crystal & space group & method & result \\
\hline
Sr2CdO2Br2 & C2/m & r2SCAN+D3(BJ) & volume of the unit cell (Z = 2) 319.2 Å³ \\
GdCuOTe & P4/nmm & DFT (r2SCAN) & cell volume V (8 atoms) 151.7 Å³; volume per atom 18.96 Å³ \\
As$_{2}$BeP$_{2}$Pb$_{2}$Zn & P1, no. 1 & PET-MAD-S 1.6 (machine-learned potential) & conventional cell volume 189.2 Å³; number of atoms in the cell 8; volume per atom 23.66 Å³ \\
PbZnSe2 & P3m1 & DFT (PBEsol) & unit-cell volume 275.8 Å³; number of atoms in the cell 12 \\
pyrite-type copper disulfide & - & DFT (r2SCAN) & unit cell volume (12 atoms) 193.5 Å³ \\
Hf$_{2}$S$_{2}$SeTe & P3m1, no. 156 & PBE+D3(BJ) & cell volume 143.0 Å³; number of formula units Z 1; volume per atom 23.83 Å³ \\
L12 HfAl3 & Pm-3m & MACE-MPA-0 (machine-learned potential) & conventional cell volume 67.56 Å³; number of atoms in the cell 4; volume per atom 16.89 Å³ \\
CsNaZrCl6 & P-31c & r2SCAN+rVV10 & cell volume V 611.5 Å³; number of atoms in the cell 18 \\
TaWAl6 & P4/mmm & EAM (force field) & unit cell volume (Z = 1) 134.2 Å³; volume per atom 16.77 Å³ \\
zinc-blende InSb & F-43m & MACE-MPA-0 (machine-learned potential) & unit cell volume 289.0 Å³; number of formula units Z 4; volume per atom 36.12 Å³ \\
CNNbTa & R3m, no. 160 & DFT (r2SCAN) & cell volume V (hexagonal axes) 132.4 Å³; number of formula units Z 3 \\
RbSn & I4$_{1}$/acd, no. 142 & hybrid DFT (HSE06) & unit cell volume (64 atoms) 2741 Å³ \\
Cu3Au-type Ni$_{3}$Pt & - & DFT (PBE) & cell volume V 48.80 Å³; number of atoms in the cell 4 \\
GaNi$_{2}$Ti$_{3}$ & P4/mmm, no. 123 & DFT (PBEsol) & cell volume (Z = 1) 82.99 Å³ \\
Ba$_{2}$O$_{6}$SnZr & Fm-3m, no. 225 & SevenNet-l3i5 (machine-learned potential) & unit-cell volume (Z = 4) 600.1 Å³ \\
BKO$_{4}$Si & P6$_{3}$, no. 173 & hybrid DFT (HSE06) & unit cell volume 163.9 Å³; number of formula units Z 2 \\